Calculated properties

Calculations on non-crystalline Si0.94Li0.06O1.91 with r2SCAN with HSE06's shift (remark: a learned potential made the glass) yield a theoretical E_Tauc of 7.76 eV and an index of refraction (n) for 633 nm light of 1.468.
Calculations on non-crystalline ScAlHfSrOxNy (Sc:Al:Hf:Sr = 28:25:25:22, O:N = 75:25) with r2SCAN with HSE06's shift (remark: a learned potential made the glass) yield a theoretical E_Tauc of 3.976 eV and an index of refraction (n) for 633 nm light of 2.065.
Calculations on non-crystalline Sb31Se24Te45 with r2SCAN with HSE06's shift (remark: a learned potential made the glass; this method failed a lab check: Tauc gap, between like materials) yield a theoretical E_Tauc of 0.827 eV.
With r2SCAN with HSE06's shift, we obtain for non-crystalline Si0.61B0.2Ge0.19O1.9 (remark: a learned potential made the glass) a theoretical E_Tauc of 6.208 eV and an index of refraction (n) for 633 nm light of 1.492.
With r2SCAN with HSE06's shift, we obtain for amorphous Li35Al34Si31 oxide (remark: a learned potential made the glass) a theoretical E_Tauc of 6.164 eV and an index of refraction (n) for 633 nm light of 1.581.
With r2SCAN with HSE06's shift, we obtain for non-crystalline As31Ge28Se25Te16 (remark: a learned potential made the glass; this method failed a lab check: Tauc gap, between like materials) a theoretical E_Tauc of 0.809 eV.
Calculations on non-crystalline Ge28S19Se53 with r2SCAN with HSE06's shift (remark: a learned potential made the glass; this method failed a lab check: Tauc gap, between like materials) yield a theoretical E_Tauc of 2.003 eV.
Calculations on non-crystalline Si0.82Ca0.18O1.82 with r2SCAN with HSE06's shift (remark: a learned potential made the glass) yield a theoretical E_Tauc of 6.97 eV and an index of refraction (n) for 633 nm light of 1.523.
With r2SCAN with HSE06's shift, we obtain for non-crystalline Si0.54Al0.46O1.77 (remark: a learned potential made the glass) a theoretical E_Tauc of 6.317 eV and an index of refraction (n) for 633 nm light of 1.548.
Calculations on non-crystalline Nb0.53Ta0.39Ge0.08O2.46 with r2SCAN with HSE06's shift (remark: a learned potential made the glass) yield a theoretical E_Tauc of 4.304 eV and an index of refraction (n) for 633 nm light of 2.112.
With r2SCAN with HSE06's shift, we obtain for non-crystalline ZrYOxNy (Zr:Y = 64:36, O:N = 80:20) (remark: a learned potential made the glass) a theoretical E_Tauc of 3.72 eV and an index of refraction (n) for 633 nm light of 2.273.
With r2SCAN with HSE06's shift, we obtain for amorphous Si88Al12 oxynitride with 69% N (remark: a learned potential made the glass) a theoretical E_Tauc of 5.111 eV and an index of refraction (n) for 633 nm light of 1.898.